First-principles data

B2 LaMg (space group Pm-3m) was studied in r2SCAN+D3, where its unit-cell volume (2 atoms) equals 61.50 Å³ and its volume per atom equals 30.75 Å³.

Al7Cu2Ca3 (space group R-3m) was studied in DFT-r2SCAN, where its cell volume V (hexagonal axes, 36 atoms) equals 685.8 Å³.

ordered BeSiAs1.5P0.5 (space group C2) was studied in DFT-r2SCAN, where its volume of the conventional unit cell equals 293.4 Å³, its number of atoms in the cell equals 16 and its volume per atom equals 18.34 Å³.

ordered In0.5Ga0.5As (space group R-3m) was studied in DFT-PBEsol, where its unit cell volume (hexagonal axes) equals 247.2 Å³ and its number of atoms in the cell equals 12.

Within HSE06+D3(BJ), VCu2Te2S2 (space group Cmm2) is found to have a unit cell volume of 307.8 Å³ and a number of formula units Z of 2.

ReLu4Te2 (space group I4/mcm) was studied in DFT-PBEsol, where its cell volume V equals 736.4 Å³, its number of formula units Z equals 4 and its volume per atom equals 26.30 Å³.

Within r2SCAN+rVV10, CuI (space group P-3m1) is found to have a unit cell volume of 104.7 Å³ and a number of formula units Z of 2.

Within Stillinger-Weber (force field), Zn5CdSe3Te3 (space group P3m1) is found to have a cell volume V (Z = 1) of 315.3 Å³ and a volume per atom of 26.27 Å³.

In3BN3P (space group P3m1) was studied in rSCAN, where its cell volume equals 118.4 Å³ and its number of formula units Z equals 1.

Within DFT-PBEsol, OsO2 (space group P21/c) is found to have a volume of the unit cell of 124.9 Å³ and a number of formula units Z of 4.

AlCr (space group Pm-3m) was studied in DFT-r2SCAN (remark: not the ground state), where its unit cell volume (2 atoms) equals 27.88 Å³.

Zn3K2N2Te (space group P6/mmm) was studied in DFT (LDA), where its conventional cell volume (8 atoms) equals 192.3 Å³.

Within DFT-HSE06, Cu2Pt3 (space group R-3m) is found to have a volume of the conventional unit cell (hexagonal axes, 15 atoms) of 210.4 Å³.

CsH2I (space group Pmmn) was studied in DFT-r2SCAN, where its unit cell volume equals 253.6 Å³ and its number of atoms in the cell equals 8.

Within DFT-r2SCAN, YbLaH2O4 (space group Pm) is found to have a unit cell volume of 93.82 Å³ and a number of formula units Z of 1.

D023 MnPd3 (space group I4/mmm) was studied in DFT-r2SCAN, where its unit cell volume equals 238.1 Å³ and its number of formula units Z equals 4.

RuNi3Si4 (space group Pm) was studied in MACE-MPA-0 (machine-learned potential), where its volume of the unit cell (Z = 1) equals 101.0 Å³ and its volume per atom equals 12.62 Å³.

Within PET-OMat-S (machine-learned potential), VMo4TaC3 (space group P3m1) is found to have a cell volume V of 112.8 Å³ and a number of formula units Z of 1.

Within DFT-PBEsol, Sc2GeSiO7 (space group Cm) is found to have a unit-cell volume of 262.8 Å³ and a number of atoms in the cell of 22.

Within DFT (LDA), AlYO3 (space group R-3c) is found to have a conventional cell volume (hexagonal axes, Z = 6) of 291.6 Å³.

Within DFT (LDA), CCl3F3Sn (space group C2/m) is found to have a cell volume (32 atoms) of 665.6 Å³.

Within DFT-PBEsol, NbDyS4 (space group I-4m2) is found to have a volume of the unit cell (Z = 2) of 280.5 Å³.

Within DFT-PBEsol, Bi2O2Se (space group I4/mmm) is found to have a cell volume of 182.2 Å³ and a number of formula units Z of 2.

Within MACE-MPA-0 (machine-learned potential), GaMnNi2 (space group I4/mmm) is found to have a volume of the conventional unit cell (Z = 2) of 97.45 Å³.